Calculated properties

compound, symmetry, theory, remark, total spin moment [μB per formula unit]
RhMn2NiSe8, C2/m, r²SCAN+rVV10, not the ground state, 5.63
Cs2PbF6, P-3m1, DFT (r2SCAN), -, 0.00
V4O9, C2/c, r²SCAN+U, -, 2.00
Ti3Pd2, P4/mmm, DFT (r2SCAN), the magnetic order is undecided, 0.51
LaTiO2Te, P4/mmm, DFT-PBE, doubtful, 0.14
MnFeNi6, P4/mmm, DFT-PBEsol, -, 9.61
Ca2CoScO6, P21/c, r²SCAN+U, -, 0.00
FePt2Hg, P4/mmm, optB88-vdW, other calculations of this phase find no net moment, 3.57
Lu3AuN, Pm-3m, DFT (r2SCAN), -, 0.88
high-temperature tetragonal La2NiO4, -, DFT (r2SCAN), not the ground state, 1.99
Ba2HfO4, I4/mmm, hybrid DFT (HSE06), -, 0.00
HgNi2P2O8, Fddd, PBE+U, -, 0.00
CsNiCl3, P63/mmc, optB88-vdW, other calculations of this phase find no net moment, 1.95
CuFe2O4, Cm, DFT (r2SCAN), -, 3.00
Zr3NiRu2, P4/mmm, DFT (r2SCAN), -, 0.00
B2 NiMn, -, DFT-PBEsol, -, 4.28